DFT results

Ag2CdSiTe4 in I-42m was studied in HSE06, where its n-type Fermi surface complexity factor Nv*K* from HSE06 equals 0.9, its minimum eigenvalue of the electron effective mass tensor at the HSE06 level equals 0.11 m_0, its effective mass m* of electrons along the axis of largest mass from the HSE06 hybrid functional equals 0.13 m_0, its HSE06 minimum direct CB1–CB2 splitting near the CBM equals 1.16 eV, its assured Fermi surface complexity factor for electrons from HSE06 equals 0.9 and its assured electron density-of-states effective mass (HSE06) equals 0.11 m_0.